Calculated properties

HSE06 gives the Ga_Ge defect (site 3 of 3) in La2Pt3AgGe4 (C222, no. 21) (sublattice concentration 1/12) a substitution energy of 0.09 eV.